According to r2SCAN, LaYNiPd in Amm2 has a cell volume V of 181.5 Å³, a number of formula units Z of 2 and a volume per atom of 22.69 Å³.